Computed values

Q: What does DFT-r2SCAN give for orthorhombic Fe3B in Pnma?
A: The volume of the conventional unit cell is 159.0 Å³, the number of formula units Z is 4 and the volume per atom is 9.940 Å³.

Task: estimate the DFT-PBEsol result for MgCdS2 in P-4m2.
Answer: volume of the conventional unit cell 94.12 Å³ and number of atoms in the cell 4